{"formula": "cubic potassium hexafluorosilicate", "sg": "Fm-3m, cubic", "xc": "r2SCAN meta-GGA", "volume of the conventional unit cell (Z = 4) [Å³]": 519.0, "volume per atom [Å³]": 14.42}
{"formula": "Cd3 Hg2 Mg1 Se6", "sg": "P3m1, trigonal", "xc": "r2SCAN meta-GGA", "volume of the conventional unit cell (Z = 1) [Å³]": 344.2}
{"formula": "Kr (krypton)", "sg": "P6_3/mmc, hexagonal", "xc": "rVV10", "volume of the conventional unit cell [Å³]": 84.47, "number of atoms in the cell": 2}
{"formula": "Ag1 Cd2 Y3", "sg": "P4/mmm, tetragonal", "xc": "HISS+SOC", "volume of the conventional unit cell (Z = 1) [Å³]": 154.3}